Calculated properties

At the DFT-r2SCAN level, Zr4FeCo (space group I422) shows a shear elastic modulus of 31.9 GPa, a Young's modulus (Y) of 87.2 GPa, a Poisson ratio (ν) of 0.37, a calculated density of 7.08 g cm⁻³, a bulk modulus of 110 GPa and an elastic anisotropy (universal index) of 1.1.
According to DFT-r2SCAN, SrCuBi (space group P63/mmc) has a shear elastic modulus of 32 GPa and a Young's modulus (Y) of 78 GPa.